Simulation summary

formula & symmetry & functional & result \\
\hline
NaKSe6At2 & R3 & DFT-PBEsol & cell volume V (hexagonal axes) 1154 Å³; number of formula units Z 3 \\
macedonite (TiPbO3) & - & WC & unit cell volume 61.54 Å³; number of atoms in the cell 5; volume per atom 12.31 Å³ \\
Co5Cu2 & Immm & DFT (r2SCAN) & volume of the conventional unit cell (Z = 2) 153.8 Å³ \\
ZnCl2 & Pna21 & DFT-PBEsol & unit cell volume (12 atoms) 304.2 Å³; volume per atom 25.35 Å³ \\
Ag2AlF5 & Immm & DFT (r2SCAN) & volume of the unit cell (Z = 2) 206.5 Å³ \\
Hf3LiS6 & P-31m & rev-vdW-DF2 & volume of the conventional unit cell 205.3 Å³; number of atoms in the cell 10; volume per atom 20.53 Å³ \\
CdSeO3 & R-3c & DFT-PBEsol & unit cell volume (hexagonal axes) 430.0 Å³; number of atoms in the cell 30 \\
WGaSi & P6122 & DFT (r2SCAN) & unit-cell volume (Z = 6) 255.2 Å³ \\